First-principles data

We ran HSE06 on Li4CuBr5 (space group R3m) and found that its unit cell volume (hexagonal axes) is 741.7 Å³, its number of formula units Z is 3 and its volume per atom is 24.72 Å³. We ran PBEsol on LiPd2Sn (space group Fm-3m) and found that its cell volume V (16 atoms) is 244.4 Å³. When PbGeO3 (space group No. 8) is calculated with PBE, the conventional cell volume is 330.0 Å³ and the number of formula units Z is 4. When Ca2ZrMnBi4 intermetallic (space group No. 115) is calculated with RPBE, the cell volume (Z = 1) is 240.1 Å³ and the volume per atom is 30.01 Å³. When the lutetium lead niobium oxide LuPb2NbO6 (space group No. 123) is calculated with PBE, the unit-cell volume is 147.4 Å³ and the number of formula units Z is 1. When the cadmium mercury zinc telluride Cd2Hg2ZnTe5 (space group No. 119) is calculated with Stillinger-Weber (force field), the unit cell volume is 653.2 Å³ and the number of formula units Z is 2. We ran PET-OMat-S (machine-learned potential) on Fe2Co intermetallic (space group No. 69) and found that its volume of the conventional unit cell (12 atoms) is 137.6 Å³. We ran PET-OMat-S (machine-learned potential) on Pd2Ni intermetallic (space group No. 164) and found that its unit-cell volume (Z = 1) is 41.91 Å³. We ran r2SCAN+SOC on the yttrium scandium indium nitride YSc3In2N6 (space group No. 10) and found that its cell volume V is 148.2 Å³ and its number of formula units Z is 1. When Au3TeSe3Br (space group R3m) is calculated with r²SCAN, the cell volume V (hexagonal axes, Z = 3) is 680.8 Å³ and the volume per atom is 28.37 Å³. We ran r2SCAN+rVV10 on Ca2Rh3Bi5 intermetallic (space group No. 72) and found that its volume of the conventional unit cell is 990.0 Å³ and its number of formula units Z is 4. We ran r²SCAN on the barium tungsten nitride BaWN3 (space group No. 14) and found that its volume of the conventional unit cell is 335.6 Å³, its number of atoms in the cell is 20 and its volume per atom is 16.78 Å³. When the calcium magnesium ruthenium silicide Ca3Mg2Ru2Si2 (space group No. 139) is calculated with r2SCAN+rVV10, the cell volume is 424.3 Å³ and the number of atoms in the cell is 18. We ran HSE06 on vacancy-ordered double perovskite Cs2SnI6 and found that its volume of the conventional unit cell is 1707 Å³ and its number of formula units Z is 4. We ran SevenNet-l3i5 (machine-learned potential) on Mg5ZnGa6 (space group Immm) and found that its conventional cell volume (24 atoms) is 453.8 Å³. When In3Al2P2Sb3 (space group No. 160) is calculated with PBEsol0, the unit cell volume (hexagonal axes) is 841.0 Å³ and the number of formula units Z is 3.